First-principles data

According to r2SCANh, CaLaMgTaO6 in P21 has a conventional cell volume (Z = 2) of 245.4 Å³. At the r2SCAN+rVV10 level, LuNi in Pm-3m shows a conventional cell volume (2 atoms) of 34.56 Å³. At the LDA level, Na2CdCl4 in Cmmm shows a conventional cell volume (Z = 2) of 313.7 Å³. At the PBE level, NaNbS2 in P63/mmc shows a unit cell volume (8 atoms) of 144.3 Å³. At the PBEsol level, TiCu2Al in P4/mmm shows a unit cell volume (Z = 1) of 54.09 Å³. At the r2SCAN level, ScNbBi in I4/mmm shows a unit cell volume of 267.9 Å³, a number of formula units Z of 4 and a volume per atom of 22.33 Å³. According to vdW-DF-cx, Ba4SbTe2I in I4/mmm has a cell volume (16 atoms) of 683.9 Å³. According to MACE-MPA-0 (machine-learned potential), ordered Ba0.5Sr0.5CdAs2O7 in P1 has a cell volume V of 329.7 Å³, a number of atoms in the cell of 22 and a volume per atom of 14.99 Å³. According to PBEsol, Pb6Sn6S8Te3Se in Cm has a unit-cell volume (Z = 2) of 1279 Å³ and a volume per atom of 26.64 Å³. At the BLYP level, Cs2AsBr5 in I4mm shows a cell volume V of 758.2 Å³ and a number of atoms in the cell of 16. At the SevenNet-l3i5 (machine-learned potential) level, HfTaNb2C4 in Cmmm shows a unit-cell volume of 186.1 Å³ and a number of formula units Z of 2. At the PBEsol level, AgAlGeS4 in C2 (remark: doubtful: it relaxed to a cell whose proportions differ from the given one's by over 8%) shows a cell volume V (42 atoms) of 920.0 Å³.